Simulation summary

At the r²SCAN+rVV10 level, trigonal Cr<sub>3</sub>TeI<sub>7</sub> (P3m1, #156) shows a unit cell volume of 356.2 Å³ and a number of atoms in the cell of 11.

At the r²SCAN level, Sc2GaAlO6 (R3) shows a unit cell volume (hexagonal axes) of 312.3 Å³ and a number of atoms in the cell of 30.